Q: What does r²SCAN+rVV10 give for C9H7ClN2S2 (P21)?
A: The gap slope with pressure is -92.2 meV/GPa, the calculated gap slope with log volume is 0.97 eV, the calculated least direct gap slope with log volume is 0.99 eV and the hydrostatic bulk modulus is 10.5 GPa.